compound  symmetry  theory  result
NaIF₆  R-3  DFT-r2SCAN  magnitude of CQ(I) 12.2 MHz; highest nuclear quadrupole resonance frequency of iodine 3.65 MHz; principal component of the electric field gradient at the fluorine site 13.5 ×10²¹ V/m²; quadrupole asymmetry parameter for fluorine 0.05
Ir₃MnSr₂Ge₄  P-4m2  DFT-r2SCAN  magnitude of CQ(Mn) 25.3 MHz; highest nuclear quadrupole resonance frequency of manganese 7.60 MHz
La2Ir4ZnSn3  P-4m2  DFT-r2SCAN  magnitude of CQ(Zn) 2.88 MHz; highest nuclear quadrupole resonance frequency of zinc 0.863 MHz
In₂Ni₃S₂ shandite  -  DFT-r2SCAN  magnitude of CQ(S) 4.78 MHz; highest nuclear quadrupole resonance frequency of sulfur 2.39 MHz
Ti4InBiN2  P-6m2  DFT-r2SCAN  magnitude of CQ(Bi) 535 MHz; highest nuclear quadrupole resonance frequency of bismuth 89.1 MHz; principal component of the electric field gradient at the nitrogen site -0.41 ×10²¹ V/m²; quadrupole asymmetry parameter for nitrogen 0.00; magnitude of CQ(N) 0.201 MHz; highest nuclear quadrupole resonance frequency of nitrogen 0.151 MHz
PuBaLiBr₆  P-31c  r2SCAN+U  magnitude of CQ(Ba) 6.75 MHz; highest nuclear quadrupole resonance frequency of barium 3.39 MHz; principal component of the electric field gradient at the bromine site 8.39 ×10²¹ V/m²; quadrupole asymmetry parameter for bromine 0.97; magnitude of CQ(Br) 62.6 MHz; highest nuclear quadrupole resonance frequency of bromine 35.9 MHz
Cu₁₀LaSr  Pmmm  DFT-r2SCAN  magnitude of CQ(La) 58.3 MHz; highest nuclear quadrupole resonance frequency of lanthanum 12.5 MHz
IrSrBaGe  R3m  r2SCAN+rVV10  magnitude of CQ(Sr) 14.3 MHz; highest nuclear quadrupole resonance frequency of strontium 2.38 MHz; principal component of the electric field gradient at the germanium site 10.9 ×10²¹ V/m²; quadrupole asymmetry parameter for germanium 0.00; magnitude of CQ(Ge) 51.8 MHz; highest nuclear quadrupole resonance frequency of germanium 8.63 MHz